orthorhombic Cu3NbTe2Se2 in Cmm2, (201) surface | r2SCAN+rVV10 (remark: may be polar) | surface energy: 0.7 J m-2